{"formula": "hexagonal Li2TaVS4", "sg": "P-6m2", "xc": "HSE06", "calculated least direct gap [eV]": 0.32}
{"formula": "monoclinic CuV3O9", "sg": "C2/c", "xc": "HSE06", "calculated least direct gap [eV]": 2.28}
{"formula": "triclinic TlCaAl3Si5O16", "sg": "P-1", "xc": "HSE06", "calculated least direct gap [eV]": 5.83}
{"formula": "Ra2ScUO6", "sg": "Fm-3m", "xc": "HSE06", "calculated least direct gap [eV]": 4.05}
{"formula": "monoclinic Li2Si7As6", "sg": "C2/m", "xc": "HSE06", "calculated least direct gap [eV]": 1.24}
{"formula": "trigonal CaScNpO6", "sg": "P-31c", "xc": "HSE06", "calculated least direct gap [eV]": 3.07, "calculated band gap with spin-orbit coupling [eV]": 2.75, "calculated least direct gap with spin-orbit coupling [eV]": 2.75}
{"formula": "hexagonal TlYSeS", "sg": "P-6m2", "xc": "HSE06", "calculated least direct gap [eV]": 3.07, "calculated band gap with spin-orbit coupling [eV]": 1.55, "calculated least direct gap with spin-orbit coupling [eV]": 2.94}
{"formula": "monoclinic ScAlCl6", "sg": "C2", "xc": "HSE06", "calculated least direct gap [eV]": 5.34, "calculated band gap with spin-orbit coupling [eV]": 5.20}
{"formula": "CaCuO2", "sg": "Cmmm", "xc": "r²SCAN+U+rVV10", "calculated least direct gap [eV]": 1.80}
{"formula": "PrPtF7", "sg": "P21/c", "xc": "HSE06", "remark": "4f levels left out", "calculated least direct gap [eV]": 4.76, "calculated band gap with spin-orbit coupling [eV]": 4.52, "calculated least direct gap with spin-orbit coupling [eV]": 4.53}
{"formula": "rhombohedral Ba3Bi2", "sg": "R-3c", "xc": "HSE06", "calculated least direct gap [eV]": 1.18, "calculated band gap with spin-orbit coupling [eV]": 0.73, "calculated least direct gap with spin-orbit coupling [eV]": 0.78}
{"formula": "Mg2MnReN4", "sg": "I-42m", "xc": "HSE06", "calculated least direct gap [eV]": 0.85}